Computed values

| Crystal | Symmetry | System | Functional | Result |
|---|---|---|---|---|
| Mo2Rh9Ir | P-1 | - | r²SCAN | EFG tensor eigenvalue V_zz for Mo 1.80 ×10²¹ V/m²; EFG asymmetry parameter η at the Mo site 0.71; abs(C_Q) for Mo 0.957 MHz; highest-frequency Mo NQR line 0.266 MHz |
| C20H20Br4O8 | P-1 | - | r2SCAN+rVV10 | distance between the nearest carbon and hydrogen atoms 1.08 Å; distance between the nearest carbon and oxygen atoms 1.21 Å; nearest-neighbour C–C distance 1.35 Å; distance between the nearest carbon and bromine atoms 1.96 Å |
| Pd2Ge | P31m | manganese substitutional on germanium (MnGe) (site 1 of 2), 1 out of 9 | HSE06 | electronic density of states near the Fermi level (within about 0.4 eV) 0.224 states/eV per atom; near-E_F spin polarization 3.90 %; total spin magnetic moment of the cell 5.02 Bohr magnetons; maximum local spin moment 4.435 Bohr magnetons |
| Pt15AlSn4 | P4/mmm | - | r²SCAN | unscreened Drude plasma frequency ħω_p 2.01 eV; minimum unscreened plasma energy over polarizations 1.15 eV; lowest-energy plasmon 22.52 eV; solar absorptance α_s (opaque) 42 %; visible light transmission (VLT) through a 10 nm film 10 %; width of the hyperbolic region 0.00 eV |
| Hf3AlB4 | Pmmm | - | r²SCAN | plasma frequency ω_p 3.57 eV; root-mean-square Fermi velocity 4.71 ×10⁵ m/s; bulk resistivity × electron mean free path 19.7 ×10⁻¹⁶ Ω m²; minimum plasma frequency 3.06 eV; ω_p,max 3.84 eV; ρλ product along the best axis 17.0 ×10⁻¹⁶ Ω m² |
| MgHfPd2 | Cmmm | - | r²SCAN | calculated VBM–CBM gap 0.0 eV |
| Pd2InSe3 | P-3m1 | - | r²SCAN | average interband ε₂ between 800 and 2500 nm 34 |
| V2CrP6 | P6/mmm | - | PBEsol | electronic density of states near the Fermi level (within about 0.2 eV) 0.996 states/eV per atom |
| YSnF7 | P21/c | at 600 kelvin | r²SCAN | median phonon mean free path for heat conduction 9.0 nm; thermal-conductivity-weighted median phonon group velocity 2.9 km/s; thermal-conductivity-weighted median phonon lifetime 3.2 ps |
| CaCu3Pt4O12 | Im-3 | - | r²SCAN | ε at σ_max in tension 8 %; σ_ideal for tension along a cube edge 16.1 GPa |
| Zr2Ni2Sn | Cmmm | - | r²SCAN | average Bader volume of Zr 14.8 Å^3; average Bader volume of Ni 15.8 Å^3; average Bader volume of Sn 26.5 Å^3 |
| Ti3TaN4 | Pm-3m | - | r²SCAN | superconducting T_c for a Coulomb pseudopotential of 0.10 25 K; superconducting T_c for a Coulomb pseudopotential of 0.16 18 K |
| K3Cu3Th2S7 | Cmcm | - | r2SCAN-L | formation enthalpy -1.5 eV per atom |
| NbNi5Zn4 | P4/mmm | - | r²SCAN | Nb 4d partial density of states at the Fermi level per eV per Nb atom 0.92; Ni 3d partial density of states at the Fermi level per eV per Ni atom 0.43; Zn 3d partial density of states at the Fermi level per eV per Zn atom 0.009 |
| ordered Hf0.5Zr0.5O2 | Pc | lanthanum substitutional on zirconium (LaZr), ordered alloy | HSE06 | total magnetisation (charge state 0) 1 Bohr magnetons; total magnetisation (charge state -1) 0 Bohr magnetons |
| film of trigonal Se(10-10) on orthorhombic Gd3NbO7(111) | - | - | r2SCAN+rVV10 | ideal work of separation (W_sep) 0.711 J m⁻²; d_min (film–substrate) 1.97 Å; potential step due to the interface dipole 1.87 eV |
| SiO(SO3) | P21/c | - | HSE06 | calculated VBM–CBM gap 6.8 eV |
| BaLiSeF | P4/nmm | - | PBEsol | lowest zone-center optical phonon frequency (negative if imaginary) 80.06 1/cm; average electronic part of the relative permittivity 4.291; zero-frequency electronic refractive index (directional average) 2.071; birefringence (n_e − n_o) -0.117 |
| YNiRhSn | F-43m | - | HSE06 | calculated VBM–CBM gap 0.0 eV |
| La2AgSi | Fm-3m | - | PBEsol | lowest zone-center optical phonon frequency (negative if imaginary) 72.79 1/cm |
| TiNbNi | Fmmm | - | r²SCAN | Fermi-level density of states 0.86 per eV per atom |
| Mg2AgSn | P4/mmm | - | r²SCAN | EFG tensor eigenvalue V_zz for Sn -4.49 ×10²¹ V/m²; EFG asymmetry parameter η at the Sn site 0.00 |
| C3H12BN (borane trimethylamine complex) | P21/c | - | r2SCAN+rVV10 | abs(C_Q) for N 1.75 MHz; highest-frequency N NQR line 1.57 MHz |
| TaNb2Ir3 | P4/mmm | - | r²SCAN | EFG asymmetry parameter η at the Ta site 0.00; EFG tensor eigenvalue V_zz for Nb -0.85 ×10²¹ V/m²; EFG asymmetry parameter η at the Nb site 0.00 |
| Cr5Te2Se6 | C2/m | - | r²SCAN | per-atom electron population of the occupied Cr(3d) states 4.8; Cr 3d-band center vs. E_F (occupied states) -2.15 eV; per-atom electron population of the occupied Te(5s) states 1.8; Te 5s-band center vs. E_F (occupied states) -10.82 eV; per-atom electron population of the occupied Te(5p) states 4.3; Te 5p-band center vs. E_F (occupied states) -2.27 eV |
| LaBi3Te6 | P21/m | - | r2SCAN+rVV10 shifted to the HSE06 gap | real part of the refractive index for E ∥ b at 589 nm 5.49; index of refraction at 589 nm for light polarized 34° from the c-axis 5.38; refractive index at 589 nm in a direction 14° from the a axis 5.94 |
| RbAg2PSe4 | I-42m | - | r2SCAN+rVV10 | ⟨q_Bader⟩(Rb) 0.80 e; ⟨q_Bader⟩(Ag) 0.35 e; ⟨q_Bader⟩(P) 0.55 e; ⟨q_Bader⟩(Se) -0.51 e |
| ordered Sr0.5Ca0.5GeTe0.5S1.5 | Pm | - | PET-OMat-S (machine-learned potential) | lowest zone-center optical phonon frequency (negative if imaginary) 36.11 1/cm |
| KGa2F7 | Cmmm | - | ωB97X | calculated VBM–CBM gap 11.8 eV |
| NiGe2 | C2/m | - | PBEsol+DMFT | maximum long-time d-shell magnetic moment in the paramagnetic phase 0.021 Bohr magnetons; largest instantaneous d-electron local moment 0.996 Bohr magnetons; quasiparticle mass enhancement 1.114 |
| CuNiSe2 | P-1 | - | r²SCAN | magnetic moment 0.0 μ_B/atom |
| VB2O4 | C2/c | - | r2SCAN+U | ⟨q_Bader⟩(V) 1.53 e; ⟨q_Bader⟩(B) 2.43 e; ⟨q_Bader⟩(O) -1.60 e |